1. Cs4ErY3Se8 (space group R-3m): DFT-HSE06 (remark: 4f levels left out) computed band gap 2.61 eV
2. BaSiB2Se6 (space group P1): DFT-r2SCAN (remark: signs depend on the cell's orientation) SHG tensor component d22 -28.6 pm/V, SHG tensor component d11 -18.6 pm/V, SHG tensor component d13 15.8 pm/V, SHG tensor component d16 11.1 pm/V, SHG tensor component d33 -10.2 pm/V, SHG tensor component d31 -7.63 pm/V
3. ZnY6Sb2 (space group P-62m, hexagonal): r²SCAN+rVV10 density of states at the Fermi energy including spin-orbit interaction 0.40 per eV per atom
4. Co2PtNiAl4 (space group R-3m), neutral Al-on-Pt antisite, 32-atom cell, from the pure elements: TM (remark: doubtful: it includes the strain energy of another functional's geometry) formation energy E_f 2.44 eV